Simulation summary

Within MS2, GaMnInCl6 (P312, trigonal) is found to have a cell volume of 248.0 Å³, a number of atoms in the cell of 9 and a volume per atom of 27.55 Å³.

NaNbF6 (Fm-3m) was studied in PBEsol, where its cell volume (32 atoms) equals 589.9 Å³.

Within PET-OMat-S (machine-learned potential), TiFe2Si3 (Cmmm) is found to have a cell volume (12 atoms) of 168.2 Å³.

Within PET-OMat-S (machine-learned potential), CGeSi (C2/m, monoclinic) is found to have a cell volume of 175.3 Å³ and a number of atoms in the cell of 12.

NiRbCsCl5 (Imm2, orthorhombic) was studied in SOGGA, where its cell volume equals 476.0 Å³ and its number of atoms in the cell equals 16.

Within r2SCAN, Cd3MgTe4 (C2/m, monoclinic) is found to have a cell volume (16 atoms) of 449.1 Å³ and a volume per atom of 28.07 Å³.

AgAlTe2 (Amm2) was studied in MACE-MPA-0 (machine-learned potential), where its cell volume equals 1029 Å³ and its number of atoms in the cell equals 32.

Within optB88-vdW, YAl2N3 (Immm, orthorhombic) is found to have a cell volume (Z = 2) of 129.5 Å³ and a volume per atom of 10.79 Å³.